DFT results

potassium calcium fluoride (KCaF3) (space group R-3c, rhombohedral), temperature: 300 by PET-OMAD, anharmonic (SCPH), static frequency at 300 K (on a structure that the potential relaxed and DFT didn't) -> lowest static optical phonon frequency at Γ (SCPH, ML potential, 300 K) 28 cm^-1
BaPdH3 (space group Pm-3m, cubic), temperature: 300 by PET-OMAD, anharmonic (SCPH), static frequency at 300 K, on a structure that the potential relaxed and DFT didn't -> lowest static optical phonon frequency at Γ (SCPH, ML potential, 300 K) 110 cm^-1